Computed values

Calculations on Pr<sub>3</sub>MnBi<sub>5</sub> (space group P6<sub>3</sub>/mcm) with r²SCAN+rVV10 yield a main component V<sub>zz</sub> of the EFG tensor at Mn of 0.38 ×10²¹ V/m², a (V<sub>xx</sub> − V<sub>yy</sub>)/V<sub>zz</sub> at the Mn site of 0.00, a Mn NQCC (absolute value) of 3.05 MHz and a highest nuclear quadrupole resonance frequency of manganese of 0.916 MHz.

With LDA, we obtain for ZrMnPt<sub>2</sub> (space group I-4m2) (↑↑↓ spin order) a magnetic moment per atom of 0.28 Bohr magnetons per atom.

Calculations on Ca<sub>5</sub>UN<sub>4</sub> (space group C2/m) with HSE06 yield a calculated minimum direct band gap of 0.73 eV.

With r2SCAN, we obtain for GdAuAl<sub>4</sub>Ge<sub>2</sub> (space group R-3m) (remark: metallic, and in good metals electrons carry most of the heat) a K/G of 1.69, a longitudinal sound velocity of 5.06 km/s, a transverse sound velocity of 2.91 km/s, an average elastic wave velocity v<sub>m</sub> of 3.23 km/s, a Debye temperature of 355 K and a minimum lattice thermal conductivity of 0.82 W/(m·K).

With r²SCAN+rVV10, we obtain for ZnAl<sub>2</sub>Te<sub>2</sub>Se<sub>2</sub> (space group C2) (at 600 kelvin) a κ<sub>L</sub> along a of 3.5 W/(m·K), a κ<sub>lat</sub> (b axis) of 3.3 W/(m·K) and a κ<sub>L</sub> along c of 3.3 W/(m·K).

With LDA, we obtain for CH<sub>3</sub>N<sub>3</sub>O<sub>2</sub>S (space group P-1) a CBM effective mass of 5.27 m_0.

With r2SCAN, we obtain for SrMg<sub>2</sub>Ag<sub>3</sub> (space group P6/mmm) (remark: metallic, and in good metals electrons carry most of the heat) a K/G of 2.10, a longitudinal sound velocity of 3.88 km/s, a transverse sound velocity of 2.09 km/s, an average elastic wave velocity v<sub>m</sub> of 2.34 km/s, a Debye temperature of 246 K and a minimum lattice thermal conductivity of 0.56 W/(m·K).

Calculations on Cu6AlSi (space group P4/mmm) with r2SCAN yield a CIELAB lightness L* of 82, a CIELAB a* of 8, a b* of 8 and a CIELAB chroma C* of 11.